Computed values

Calculations on a-In₂O₃–SnO₂–SiO₂–WO₃ (46 mol% In₂O₃, 33.6 mol% SnO₂, 11.7 mol% SiO₂, 8.8 mol% WO₃) with r2SCAN+rVV10 (remark: a learned potential made the glass) yield a ρ of 6.44 g/cm^3.

Calculations on a-Ge₃₃Te₄₀Se₂₇ (at.%) with r2SCAN+rVV10 (remark: a learned potential made the glass) yield a ρ of 4.97 g/cm^3.

With r2SCAN, we obtain for rhombohedral manganese iridium platinum boride Mn₃Ir₈PtB₄ in R3m, No. 160 a mass density of 16.09 g/cm^3, a signed distance to the hull of all other phases (positive above) of 31 meV/atom, an energy of cohesion of 6.41 eV/atom and a Fermi-level density of states of 0.37 per eV per atom.

With r2SCAN+rVV10, we obtain for a-HfO₂–Y₂O₃–SiO₂ (80 mol% HfO₂, 8.1 mol% Y₂O₃, 11.9 mol% SiO₂) (remark: a learned potential made the glass) a ρ of 8.08 g/cm^3.

With r2SCAN, we obtain for monoclinic CsGe₈H in P2₁/m, No. 11 a mass density of 5.01 g/cm^3, a signed distance to the hull of all other phases (positive above) of 36 meV/atom and an energy of cohesion of 3.45 eV/atom.

Calculations on MnPdPt2O6 in P1 with r2SCAN+U yield a mass density of 9.08 g/cm^3.

With r2SCAN, we obtain for hexagonal technetium oxide TcO₃ in P6/mmm, No. 191 a mass density of 4.25 g/cm^3, a signed distance to the hull of all other phases (positive above) of 62 meV/atom, an energy of cohesion of 5.08 eV/atom and a Fermi-level density of states of 0.51 per eV per atom.

With rev-vdW-DF2, we obtain for orthorhombic K₄Sr₃Bi(CO₃)₄SF₃ in Pmm2, No. 25 a mass density of 3.38 g/cm^3.

Calculations on trigonal SrPb₃YbSnTe₆ in P3m1, No. 156 with r2SCAN+rVV10 yield a mass density of 7.21 g/cm^3, a signed distance to the hull of all other phases (positive above) of 34 meV/atom and an energy of cohesion of 3.58 eV/atom.

With r2SCAN+rVV10, we obtain for trigonal K₂SnAs₂S₆ in P-3, No. 147 a mass density of 3.23 g/cm^3, a signed distance to the hull of all other phases (positive above) of -30 meV/atom and an energy of cohesion of 3.46 eV/atom. Experimentally, K2SnAs2S6 (phase not stated) has a density of 3.18 g/cm³ (calculated from X-ray cell).

Calculations on orthorhombic intermetallic MnFe₂Al₃ in Pmmm, No. 47 with r2SCAN yield a mass density of 5.21 g/cm^3.

Calculations on Sc2GaAl in Fm-3m with r2SCAN yield a mass density of 4.10 g/cm^3, a signed distance to the hull of all other phases (positive above) of 68 meV/atom, an energy of cohesion of 4.15 eV/atom and a Fermi-level density of states of 0.38 per eV per atom.

With r2SCAN, we obtain for tetragonal intermetallic Sr₂CuGa₃Sn₄ in P-4m2, No. 115 a mass density of 6.07 g/cm^3.

Calculations on Heusler MnFe₂Si (biaxial ε∥ = +2%, (001) plane) with PBEsol yield a mass density of 7.602 g/cm^3, a mean NN distance of 2.401 Å, a minimum first-shell distance around Mn of 2.401 Å, a longest Mn–X distance (X = first-shell neighbor) of 2.401 Å and a strain along the (001) plane normal of -2.858 %.

With r2SCAN+rVV10, we obtain for a-Ta₂O₅–PbO–Nb₂O₅ (42.6 mol% Ta₂O₅, 52.9 mol% PbO, 4.4 mol% Nb₂O₅) (remark: a learned potential made the glass) a ρ of 7.81 g/cm^3.

With r2SCAN, we obtain for monoclinic strontium lanthanum tungsten nitride Sr₃LaWN₅ in P2₁/c, No. 14 a mass density of 5.99 g/cm^3 and an energy of cohesion of 5.32 eV/atom.

With r2SCAN+rVV10, we obtain for a-Nb₂O₅–TiO₂–ZrO₂ (21.2 mol% Nb₂O₅, 42.4 mol% TiO₂, 36.4 mol% ZrO₂) (remark: a learned potential made the glass) a ρ of 4.57 g/cm^3.

With r2SCAN, we obtain for orthorhombic yttrium iron rhodium germanide Y₂Fe₃RhGe₄ in Ibam, No. 72 a mass density of 7.25 g/cm^3, a signed distance to the hull of all other phases (positive above) of 46 meV/atom, an energy of cohesion of 4.87 eV/atom and a Fermi-level density of states of 0.55 per eV per atom.

With r2SCAN, we obtain for Ni₇₈Hf₁₇Ca₅ amorphous alloy (at.%) (remark: a learned potential made the glass) a ρ of 9.944 g/cm^3 and an energy of formation ΔEf of -0.194 eV/atom.

With r2SCAN, we obtain for olivine-type Fe₂SiSe₄ a mass density of 5.08 g/cm^3, a signed distance to the hull of all other phases (positive above) of 75 meV/atom and an energy of cohesion of 3.83 eV/atom.

With r2SCAN+rVV10, we obtain for amorphous Ga50Zn50 oxide (remark: a learned potential made the glass) a ρ of 5.32 g/cm^3.

Calculations on a-Si₀.₅₆Al₀.₃₅Zr₀.₀₉O₁.₀₃N₀.₅₃ with r2SCAN+rVV10 (remark: a learned potential made the glass) yield a ρ of 3.117 g/cm^3, an E of 148.124 GPa, an average cation CN of 4.272, a bond length averaged over all bonds of 1.787 Å and an energy of formation ΔEf of -2.394 eV/atom.

With r2SCAN+U, we obtain for triclinic magnesium titanium oxide MgTi₃O₄ in P-1, No. 2 a mass density of 4.50 g/cm^3 and a signed distance to the hull of all other phases (positive above) of 48 meV/atom.

With r2SCAN+rVV10, we obtain for a-In₂O₃–SnO₂–SiO₂ (51.5 mol% In₂O₃, 34.8 mol% SnO₂, 13.6 mol% SiO₂) (remark: a learned potential made the glass) a ρ of 6.470 g/cm^3, an E of 116.148 GPa, an average cation CN of 5.576, a bond length averaged over all bonds of 2.106 Å and an energy of formation ΔEf of -1.897 eV/atom.